Ag2F11Sr [I4/mcm] was studied in r²SCAN shifted to the HSE06 gap, where its n_o(589 nm) equals 2.24 and its refractive index at 589 nm for light polarized along c equals 2.01.
BO3Y [Cmcm] was studied in r²SCAN shifted to the HSE06 gap, where its refractive index along the a axis at 589 nm equals 1.72, its refractive index n_b at 589 nm equals 1.75 and its refractive index at 589 nm for light polarized along c equals 1.78.
Within r²SCAN+rVV10 shifted to the HSE06 gap, C5H5AgO4 [P21] is found to have a refractive index at 589 nm at 8° to the c axis of 1.64, a refractive index n for 589 nm light polarised nearly normal to the b–c plane of 1.73 and a refractive index n_b at 589 nm of 1.75.
Within r²SCAN shifted to the HSE06 gap, Tm2Si2O7 [C2/m] is found to have a refractive index at 589 nm at 3° to the c axis of 1.69, a refractive index n_b at 589 nm of 1.73 and a refractive index n for 589 nm light polarised nearly normal to the b–c plane of 1.74.